tetragonal barium zirconium titanium oxide Ba$_{4}$Zr$_{3}$TiO$_{12}$ in No. 107, v$_{\mathrm{O}}$ defect, Wyckoff position 2a (0, 0, -0.0) by r²SCAN with HSE06 band edges (remark: further charges may be stable; By its imaginary polar vibration the perfect crystal would distort at 0 K, and these numbers are for the undistorted form) => unpaired electrons (charge +2) 0.00, unpaired electrons (charge +1) 1